At the GGA-PBEsol level, monoclinic Ta$_3$Ti$_2$C$_5$ (C2/m, #12) shows a cell volume V (Z = 2) of 211.7 Å³.
At the MACE-MPA-0 (machine-learned potential) level, monoclinic Sn$_4$Ge$_9$Si$_3$ (Cm, #8) shows a cell volume V of 816.1 Å³, a number of atoms in the cell of 32 and a volume per atom of 25.50 Å³.
According to GGA-PBE, cubic Cd$_4$Te$_3$Se (P-43m, #215) has a cell volume V of 276.3 Å³ and a number of formula units Z of 1.
At the r²SCAN level, triclinic Cs$_{10}$Cu$_9$Cl$_{20}$ (P-1, #2) shows a cell volume V of 1330 Å³ and a number of formula units Z of 1.
According to GGA-PBEsol, hexagonal WS$_3$ (P6/mmm, #191) has a cell volume V of 327.2 Å³ and a number of atoms in the cell of 12.
According to r²SCAN, GeWO4 (Pnna) has a cell volume V of 315.4 Å³, a number of atoms in the cell of 24 and a volume per atom of 13.14 Å³.
At the GGA-PBE level, shandite-type Co$_3$InSnS$_2$ shows a cell volume V (hexagonal axes) of 332.2 Å³ and a number of formula units Z of 3.
At the r²SCAN level, CsCuI3 (I4/mmm) shows a cell volume V (20 atoms) of 785.0 Å³ and a volume per atom of 39.25 Å³.
According to r²SCAN, tetragonal AgPtCuAl$_5$ (P4mm, #99) has a cell volume V of 120.0 Å³ and a number of formula units Z of 1.
At the r2SCAN+U level, TbCrO4 (I41/a) shows a cell volume V of 283.7 Å³, a number of atoms in the cell of 24 and a volume per atom of 11.82 Å³.
According to GGA-PBEsol, tetragonal Fe$_9$PtPd$_2$ (P4/mmm, #123) has a cell volume V (12 atoms) of 149.8 Å³.
According to r2SCAN+rVV10, monoclinic Sr$_2$Zn$_2$In$_2$GaSn$_3$ (C2, #5) has a cell volume V of 510.4 Å³ and a number of formula units Z of 2.